DFT results

compound; symmetry; functional; remark; result
LaZrAu₂Ge₂; P3̄m1; PBEsol; -; "unit cell volume 123.4 Å³; number of atoms in the cell 6"
K2MgSiTe4; I-42m; r²SCAN; -; "unit cell volume 533.3 Å³; number of atoms in the cell 16"
BaCaHf2O6; Pmm2; SevenNet-0 (machine-learned potential); -; "unit cell volume (10 atoms) 144.6 Å³; volume per atom 14.46 Å³"
Au₂Al₂SeTe₃; P3m1; r²SCAN+rVV10; doubtful: it relaxed to a cell whose proportions differ from the given one's by over 8%; "unit cell volume 227.1 Å³; number of atoms in the cell 8"